Mg2CdSc6In3 (C2/m), -1.2% biaxial strain in the (100) plane
functional: DFT-PBEsol
lowest Γ-point phonon frequency excluding acoustic modes (imaginary reported as negative): 62.29 1/cm